DFT results

AlGaSe<sub>3</sub> in Cm, no. 8 by r2SCAN meta-GGA -> cell volume V 253.6 Å³, number of formula units Z 2
TiCoPtAl in Pmmm by MACE-MPA-0 (machine-learned potential) -> cell volume V (4 atoms) 55.40 Å³
FrNbS<sub>4</sub>Tl<sub>2</sub> in I-42m, no. 121 by PET-MAD-S 1.6 (machine-learned potential) -> unit cell volume 520.6 Å³, number of formula units Z 2
Mg<sub>4</sub>SSe<sub>2</sub>Te in Pmm2, no. 25 by r2SCAN meta-GGA -> unit cell volume (8 atoms) 216.1 Å³
Hf<sub>2</sub>N<sub>2</sub>O in C2/m, no. 12 by MACE-MPA-0 (machine-learned potential) -> unit cell volume (Z = 6) 358.7 Å³
Hf<sub>3</sub>Zr in Pmm2, no. 25 by SOGGA -> cell volume 86.77 Å³, number of atoms in the cell 4, volume per atom 21.69 Å³
AsInPt<sub>5</sub> in P4/mmm, no. 123 by AM05 -> conventional cell volume (Z = 1) 112.5 Å³
Cl<sub>3</sub>NaZn in R-3, no. 148 by MACE-MPA-0 (machine-learned potential) -> unit cell volume (hexagonal axes) 693.3 Å³, number of formula units Z 6